Simulation summary

| Crystal | Space group | Method | Result |
|---|---|---|---|
| SrZnSi | P63/mmc | DFT (r2SCAN) | bulk modulus 55 GPa |
| Eu2YbNbO6 | P21/c | DFT (r2SCAN) | electrons per atom (filled shells, Yb 4f) 13.4; band centre from the valence band top (filled shells, Yb 4f) -1.20 eV; electrons per atom (filled shells, Nb 4d) 2.5; band centre from the valence band top (filled shells, Nb 4d) -6.39 eV; electrons per atom (filled shells, O 2p) 4.9; band centre from the valence band top (filled shells, O 2p) -4.90 eV |